{"formula": "Fr2AgAlI6", "sg": "Fm-3m", "xc": "r2SCAN+rVV10", "energy separation between the two highest valence bands [eV]": 0.00}
{"formula": "K3La2InS6", "sg": "C2/m", "xc": "r2SCAN+rVV10", "energy separation between the two highest valence bands [eV]": 0.00}
{"formula": "GeOF2", "sg": "C2/m", "xc": "r2SCAN+rVV10", "energy separation between the two highest valence bands [eV]": 0.05}
{"formula": "elpasolite K2NaScF6", "sg": "Fm-3m", "xc": "r2SCAN", "energy separation between the two highest valence bands [eV]": 0.00}
{"formula": "Cs4Os2OCl10", "sg": "Pbca", "xc": "r2SCAN+rVV10", "energy separation between the two highest valence bands [eV]": 0.00}
{"formula": "Ca2CeHfP4", "sg": "P2/m", "xc": "r2SCAN", "energy separation between the two highest valence bands [eV]": 0.00}
{"formula": "InGa2N3", "sg": "Cmc2_1", "xc": "r2SCAN", "energy separation between the two highest valence bands [eV]": 0.00}
{"formula": "BaCa3Br8", "sg": "R-3m", "xc": "r2SCAN+rVV10", "energy separation between the two highest valence bands [eV]": 0.31}